{"formula": "CaO", "xc": "DFT (PBEsol)", "conventional cell volume (Z = 4) [Å³]": 108.9}
{"formula": "Be2S5Te2Zn5", "sg": "R3m", "xc": "r2SCANh+SOC", "volume of the unit cell (hexagonal axes) [Å³]": 863.4, "number of atoms in the cell": 42}